Within r2SCAN+rVV10, Cd2TeSe [P3m1] is found to have an isochoric specific heat at 298 K of 0.225 J/(g K). Within DFT (PBEsol), C3GeSi6 [R3m] is found to have a lowest optical phonon at the zone centre (negative if imaginary) of 82.40 cm⁻¹. Within HISS, a (010)-oriented Ba2Cu3O5 surface [Immm] (5.9 Å film) is found to have a work function of 4.34 eV. Migration of the Pd interstitial in Ge (net charge 0) was studied in RPA+ on r2SCAN's orbitals, where its migration barrier (in all three dimensions) equals 0.07 eV.